Computed values

PBEsol run on SrGaSiH in P3m1, trigonal finished: G_VRH = 45.20 GPa, Young's modulus (Voigt–Reuss–Hill average) = 106.6 GPa, elastic stiffness constant C11 = 154.3 GPa, elastic stiffness constant C12 = 35.95 GPa, elastic stiffness constant C13 = 24.31 GPa
revPBE run on HfW3Al2C2 in P3m1, trigonal finished: enthalpy of formation = -0.21 eV atom⁻¹